## FrPb2F5 (I4/mmm)
r2SCAN+SOC results
cell volume V: 316.8 Å³
number of formula units Z: 2